Simulation summary

DFT-r2SCAN gives the (110) surface plane of ordered AgGaSe1.5S0.5 [C2, #5] (terminated by Ag over Se, from the bulk band edges) a surface electron affinity of 4.44 eV.